Mg2Pt2Zn3 intermetallic (No. 12) by DFT-r2SCAN (remark: metallic, and in good metals electrons carry most of the heat) -> B/G ratio 2.44, vl 4.30 km s⁻¹, shear wave velocity 2.21 km s⁻¹, mean sound velocity vm 2.48 km s⁻¹, θD 299 K, lower limit of lattice thermal conductivity 0.80 W/mK
PtAsTe4 (No. 12) by r²SCAN+rVV10 (remark: metallic, and in good metals electrons carry most of the heat) -> B/G ratio 2.70, vl 3.17 km s⁻¹, shear wave velocity 1.58 km s⁻¹, mean sound velocity vm 1.77 km s⁻¹, θD 178 K, lower limit of lattice thermal conductivity 0.40 W/mK
Ag5Al4 intermetallic (No. 12) by DFT-r2SCAN (remark: metallic, and in good metals electrons carry most of the heat) -> B/G ratio 3.16, vl 4.47 km s⁻¹, shear wave velocity 2.11 km s⁻¹, mean sound velocity vm 2.38 km s⁻¹, θD 278 K, lower limit of lattice thermal conductivity 0.75 W/mK
LaPd2GeP (No. 107) by DFT-r2SCAN (remark: metallic, and in good metals electrons carry most of the heat) -> B/G ratio 2.27, vl 4.88 km s⁻¹, shear wave velocity 2.57 km s⁻¹, mean sound velocity vm 2.88 km s⁻¹, θD 324 K, lower limit of lattice thermal conductivity 0.80 W/mK
NbSi (Pnma) by DFT-r2SCAN (remark: metallic, and in good metals electrons carry most of the heat) -> B/G ratio 1.92, vl 7.15 km s⁻¹, shear wave velocity 3.96 km s⁻¹, mean sound velocity vm 4.41 km s⁻¹, θD 529 K, lower limit of lattice thermal conductivity 1.4 W/mK
PdPt2Cu3 intermetallic (No. 123) by DFT-r2SCAN (remark: metallic, and in good metals electrons carry most of the heat) -> B/G ratio 3.36, vl 4.43 km s⁻¹, shear wave velocity 2.05 km s⁻¹, mean sound velocity vm 2.30 km s⁻¹, θD 289 K, lower limit of lattice thermal conductivity 0.84 W/mK
IrAsS (No. 29) by DFT-r2SCAN -> B/G ratio 1.49, vl 5.84 km s⁻¹, shear wave velocity 3.48 km s⁻¹, mean sound velocity vm 3.85 km s⁻¹, θD 452 K, lower limit of lattice thermal conductivity 1.1 W/mK
K2LiGaBi2 intermetallic (No. 72) by r²SCAN+rVV10 -> B/G ratio 1.71, vl 2.73 km s⁻¹, shear wave velocity 1.57 km s⁻¹, mean sound velocity vm 1.74 km s⁻¹, θD 164 K, lower limit of lattice thermal conductivity 0.33 W/mK
C24H16Cl2Cu2N2O2 (No. 2) by r²SCAN+rVV10 -> B/G ratio 3.06, vl 3.77 km s⁻¹, shear wave velocity 1.80 km s⁻¹, mean sound velocity vm 2.02 km s⁻¹, θD 280 K, lower limit of lattice thermal conductivity 0.89 W/mK
copper rhodium fluoride CuRhF6 (No. 163) by DFT-r2SCAN -> B/G ratio 1.78, vl 4.99 km s⁻¹, shear wave velocity 2.82 km s⁻¹, mean sound velocity vm 3.14 km s⁻¹, θD 418 K, lower limit of lattice thermal conductivity 1.2 W/mK
Cs3Sb2(NO3)3F6 (No. 15) by DFT-r2SCAN -> B/G ratio 2.39, vl 2.53 km s⁻¹, shear wave velocity 1.31 km s⁻¹, mean sound velocity vm 1.47 km s⁻¹, θD 166 K, lower limit of lattice thermal conductivity 0.42 W/mK
strontium tantalum oxide Sr2TaO4 (No. 139) by DFT-r2SCAN (remark: metallic, and in good metals electrons carry most of the heat) -> B/G ratio 2.18, vl 5.85 km s⁻¹, shear wave velocity 3.12 km s⁻¹, mean sound velocity vm 3.49 km s⁻¹, θD 425 K, lower limit of lattice thermal conductivity 1.1 W/mK
Sr5IrSnN2 (P4/mmm) by r²SCAN+rVV10 (remark: metallic, and in good metals electrons carry most of the heat) -> B/G ratio 1.72, vl 4.23 km s⁻¹, shear wave velocity 2.42 km s⁻¹, mean sound velocity vm 2.69 km s⁻¹, θD 265 K, lower limit of lattice thermal conductivity 0.55 W/mK
ordered Hg0.5Cd0.5Se (No. 115) by r²SCAN+rVV10 -> B/G ratio 4.00, vl 3.24 km s⁻¹, shear wave velocity 1.40 km s⁻¹, mean sound velocity vm 1.58 km s⁻¹, θD 154 K, lower limit of lattice thermal conductivity 0.36 W/mK
iron iridium gallium germanide Fe4Ir2GaGe (No. 115) by DFT-r2SCAN (remark: metallic, and in good metals electrons carry most of the heat) -> B/G ratio 3.62, vl 4.78 km s⁻¹, shear wave velocity 2.15 km s⁻¹, mean sound velocity vm 2.42 km s⁻¹, θD 307 K, lower limit of lattice thermal conductivity 0.92 W/mK
Nb3Cr8Al intermetallic (No. 160) by DFT-r2SCAN (remark: metallic, and in good metals electrons carry most of the heat) -> B/G ratio 2.59, vl 6.88 km s⁻¹, shear wave velocity 3.47 km s⁻¹, mean sound velocity vm 3.89 km s⁻¹, θD 487 K, lower limit of lattice thermal conductivity 1.4 W/mK
FePt2Zn (P4/mmm) by DFT-r2SCAN (remark: metallic, and in good metals electrons carry most of the heat) -> B/G ratio 2.49, vl 4.58 km s⁻¹, shear wave velocity 2.34 km s⁻¹, mean sound velocity vm 2.63 km s⁻¹, θD 324 K, lower limit of lattice thermal conductivity 0.89 W/mK
manganese zirconium fluoride Mn2ZrF8 (No. 82) by r²SCAN+U -> B/G ratio 2.42, vl 5.66 km s⁻¹, shear wave velocity 2.92 km s⁻¹, mean sound velocity vm 3.27 km s⁻¹, θD 422 K, lower limit of lattice thermal conductivity 1.2 W/mK
Ba3Sr2Mg2 (R-3m) by DFT-r2SCAN (remark: metallic, and in good metals electrons carry most of the heat) -> B/G ratio 1.73, vl 2.69 km s⁻¹, shear wave velocity 1.54 km s⁻¹, mean sound velocity vm 1.71 km s⁻¹, θD 140 K, lower limit of lattice thermal conductivity 0.24 W/mK
barium magnesium oxide BaMg2O3 (No. 71) by DFT-r2SCAN -> B/G ratio 1.71, vl 6.51 km s⁻¹, shear wave velocity 3.73 km s⁻¹, mean sound velocity vm 4.15 km s⁻¹, θD 522 K, lower limit of lattice thermal conductivity 1.4 W/mK
Zr2Ti (Cmcm) by DFT-r2SCAN (remark: metallic, and in good metals electrons carry most of the heat) -> B/G ratio 2.29, vl 5.14 km s⁻¹, shear wave velocity 2.70 km s⁻¹, mean sound velocity vm 3.02 km s⁻¹, θD 324 K, lower limit of lattice thermal conductivity 0.76 W/mK
Ba3SrAs2N (Immm) by r²SCAN+rVV10 (remark: metallic, and in good metals electrons carry most of the heat) -> B/G ratio 1.76, vl 3.74 km s⁻¹, shear wave velocity 2.13 km s⁻¹, mean sound velocity vm 2.37 km s⁻¹, θD 224 K, lower limit of lattice thermal conductivity 0.45 W/mK
Li2AuTl intermetallic (No. 216) by DFT-r2SCAN (remark: metallic, and in good metals electrons carry most of the heat) -> B/G ratio 3.97, vl 2.74 km s⁻¹, shear wave velocity 1.19 km s⁻¹, mean sound velocity vm 1.35 km s⁻¹, θD 153 K, lower limit of lattice thermal conductivity 0.42 W/mK
ZnPtTeO6 (P-31c) by DFT-r2SCAN -> B/G ratio 2.33, vl 5.45 km s⁻¹, shear wave velocity 2.85 km s⁻¹, mean sound velocity vm 3.18 km s⁻¹, θD 423 K, lower limit of lattice thermal conductivity 1.2 W/mK